DFT results

| Formula | Symmetry | Method | Remark | Result |
|---|---|---|---|---|
| Cu4SiGeS6 | P1 | HSE06 | - | unit-cell volume 217.4 Å³; number of formula units Z 1; volume per atom 18.12 Å³ |
| NbGa3 | I4/mmm | r2SCAN | - | unit cell volume (8 atoms) 125.4 Å³ |
| Co2HfV | P4/mmm, No. 123 | r2SCAN | - | unit cell volume (Z = 1) 56.01 Å³ |
| lanthanum chloride (LaCl3) | Fm-3m, No. 225 | SCAN | - | cell volume 357.9 Å³; number of atoms in the cell 16 |
| Ga2Al3BAs6 | Cm, No. 8 | PBEsol | - | unit-cell volume (Z = 2) 511.7 Å³ |
| PbAuF8 | P1, No. 1 | r2SCAN | - | cell volume 312.2 Å³; number of formula units Z 2 |
| gallium phosphide (GaP) | R-3m, No. 166 | r2SCAN | - | cell volume (hexagonal axes) 247.7 Å³; number of formula units Z 6 |
| Cs3CoFe3O8 | Cc | HSE06 | - | unit-cell volume (60 atoms) 1157 Å³; volume per atom 19.29 Å³ |
| CaLa2P2 | P4/mbm, No. 127 | r2SCAN+rVV10 | - | unit-cell volume 258.8 Å³; number of formula units Z 2 |
| Cu2HgSiSeS3 | Cm, No. 8 | HSE06 | - | conventional cell volume (16 atoms) 324.8 Å³ |
| PbMgSe2 | R-3m, No. 166 | r2SCAN+rVV10 | - | unit cell volume (hexagonal axes) 295.3 Å³; number of formula units Z 3 |
| HfGeSe3 | R3m, No. 160 | r2SCAN+rVV10 | - | volume of the conventional unit cell (hexagonal axes) 375.2 Å³; number of formula units Z 3 |
| Ti5Ge3O | P63/mcm | MACE-MPA-0 (machine-learned potential) | - | unit-cell volume (18 atoms) 260.3 Å³ |
| SiSb4 | P2/c, No. 13 | r2SCAN+rVV10 | - | cell volume V (80 atoms) 2304 Å³ |
| Sr2Ca2Sn3PbTe8 | C2/m, No. 12 | PBEsol | - | volume of the conventional unit cell 1057 Å³; number of atoms in the cell 32; volume per atom 33.02 Å³ |
| IrVO3 | R3c | PBE | not the ground state | conventional cell volume (hexagonal axes, 30 atoms) 320.3 Å³; volume per atom 10.68 Å³ |
| BaPd2P4 | I4/mmm, No. 139 | PBEsol | - | unit-cell volume 272.0 Å³; number of formula units Z 2; volume per atom 19.43 Å³ |
| KLiRbIrH6 | F-43m | PBEsol | - | conventional cell volume (40 atoms) 554.3 Å³ |
| CsCl-type CsI | Pm-3m | HSE06 | - | conventional cell volume 99.98 Å³; number of atoms in the cell 2; volume per atom 49.99 Å³ |
| Sc2Co5NiB | I4mm | r2SCAN | - | unit-cell volume 210.6 Å³; number of formula units Z 2; volume per atom 11.70 Å³ |
| Cu2Ga3 | P-3m1, No. 164 | PBEsol | - | unit cell volume 74.25 Å³; number of formula units Z 1; volume per atom 14.85 Å³ |
| Cd2HgMgSe4 | Pmm2, No. 25 | PBEsol | - | conventional cell volume 222.3 Å³; number of formula units Z 1; volume per atom 27.78 Å³ |
| YGaTe2 | Amm2, No. 38 | PET-MAD-S 1.6 (machine-learned potential) | - | volume of the conventional unit cell (8 atoms) 218.7 Å³ |
| n = 2 Ruddlesden–Popper Sr3Ti2O7 | - | r2SCAN | - | conventional cell volume (24 atoms) 309.8 Å³ |
| 1T-HfS2 | P-3m1 | PET-OMat-S+D3(BJ) (machine-learned potential) | - | unit cell volume 64.49 Å³; number of atoms in the cell 3 |
| Y2ScRh3 | Cmmm, No. 65 | PBEsol | - | cell volume V 219.7 Å³; number of formula units Z 2 |
| CaLiAs | P-6m2, No. 187 | HSE06 | - | volume of the conventional unit cell 64.38 Å³; number of atoms in the cell 3; volume per atom 21.46 Å³ |
| SnSi3 | P-4m2, No. 115 | PBE | - | cell volume V 95.49 Å³; number of atoms in the cell 4; volume per atom 23.87 Å³ |
| C4N5Te3 | P-1, No. 2 | r2SCAN+D3(BJ) | - | unit cell volume 393.5 Å³; number of formula units Z 2 |
| Ta3MoRu10Co2 | I4/mmm | r2SCAN | - | unit-cell volume (Z = 2) 448.3 Å³ |
| stannite-type copper zinc germanium sulfide | - | PET-OMat-S (machine-learned potential) | - | unit-cell volume (Z = 2) 304.5 Å³ |
| Sr2Mg3O5 | Cmcm, No. 63 | r2SCAN | - | volume of the unit cell 518.4 Å³; number of formula units Z 4 |